r2SCAN+U gives Sr$_{7}$CaCo$_{3}$Fe$_{5}$O$_{24}$ (Cm) a logarithmic volume derivative of the magnetic moment of 0.26 and an inverse volume compressibility of 150 GPa.